Task: estimate the DFT (PBEsol) result for tetragonal TiMnCo₄Si₂ [P4/nmm] (remark: another spin order may be lower).
Answer: magnetic moment 6.97 μB/formula unit

Q: What does DFT (r2SCAN) give for rhombohedral ScTi₃O₆ [R3] (remark: the magnetic order is undecided)?
A: The net moment per formula unit is 3.0 μB.

Task: estimate the hybrid DFT (HSE06) result for triclinic bismuth tantalate.
Answer: net magnetic moment 0.00 μB per formula unit

Task: estimate the r²SCAN+rVV10 result for orthorhombic WNi₃P₄ [Pca2₁].
Answer: net magnetic moment 0.00 μB per formula unit

Task: estimate the DFT (r2SCAN) result for triclinic KLaTiTcO₆ [P1].
Answer: total spin moment 0.00 μB/formula unit

Task: estimate the DFT (PBEsol) result for tetragonal Ti₂MnIr₂CoAl₂ [P-4m2].
Answer: net moment per formula unit 0.07 μB

Q: What does DFT (r2SCAN) give for tetragonal SrMg₂Pd₂ [I4/mmm]?
A: The magnetic moment per formula unit is 0.00 μB.

Q: What does DFT (PBE) give for rhombohedral CrNiC₂O₆ [R-3] (remark: another spin order may be lower)?
A: The total spin moment per formula unit is 2.0 μB.